Simulation summary

formula  symmetry  functional  remark  result
Al5Zn  #65  r2SCAN  -  elastic constant (C44) 47.0 GPa; elastic constant (C55) 43.3 GPa; elastic constant (C66) 46.5 GPa
C10H10N4O2  #15  r2SCAN+rVV10  -  elastic constant (C11) 14.0 GPa; elastic constant (C12) 6.7 GPa; elastic constant (C13) 8.4 GPa; elastic constant (C22) 21.3 GPa; elastic constant (C23) 12.4 GPa; elastic constant (C33) 48.5 GPa
Ba2Al2Sb3  C2/m  r2SCAN+rVV10  -  elastic constant (C46) 6.2 GPa
IrRhLaGe2  #129  r2SCAN  -  elastic constant (C11) 212 GPa; elastic constant (C12) 110 GPa; elastic constant (C13) 126 GPa; elastic constant (C33) 209 GPa; elastic constant (C44) 60.5 GPa; elastic constant (C66) 44.4 GPa
MnGa2Cl8  Pc  r2SCAN+U+rVV10  -  elastic constant (C46) -0.2 GPa
CoBaSi2  #59  r2SCAN  -  elastic constant (C11) 187 GPa; elastic constant (C12) 69.7 GPa; elastic constant (C13) 19.8 GPa; elastic constant (C22) 145 GPa; elastic constant (C23) 36.2 GPa; elastic constant (C33) 126 GPa
rock-salt palladium hydride  -  r2SCAN  -  elastic constant (C11) 211 GPa; elastic constant (C12) 176 GPa; elastic constant (C44) 63.7 GPa
CrSnSe4  C2/m  r2SCAN+rVV10  -  elastic constant (C44) 30.1 GPa; elastic constant (C55) 11.3 GPa; elastic constant (C66) 6.1 GPa; elastic constant (C15) 0.0 GPa; elastic constant (C25) -0.9 GPa; elastic constant (C35) -11.0 GPa
cuprous oxide (Cu2O)  #227  r2SCAN  elastically unstable  elastic constant (C11) 57.9 GPa; elastic constant (C12) 58.9 GPa; elastic constant (C44) -1.5 GPa
InNi2La2  #55  r2SCAN  -  elastic constant (C11) 85.5 GPa; elastic constant (C12) 51.2 GPa; elastic constant (C13) 49.7 GPa; elastic constant (C22) 94.3 GPa; elastic constant (C23) 58.7 GPa; elastic constant (C33) 92.5 GPa
bismuth titanium niobate (Bi3TiNbO9)  #4  r2SCAN  -  elastic constant (C44) 53.5 GPa; elastic constant (C55) 66.6 GPa; elastic constant (C66) 46.2 GPa; elastic constant (C15) -4.3 GPa; elastic constant (C25) -3.0 GPa; elastic constant (C35) -0.7 GPa
Ca2Pd2Au  Immm  r2SCAN  -  elastic constant (C44) 18.4 GPa; elastic constant (C55) 17.6 GPa; elastic constant (C66) 38.3 GPa